Simulation summary

orthorhombic Al2NP (Pmc21, no. 26); r2SCAN; longest distance from Al to its first shell of neighbours: 1.981 Å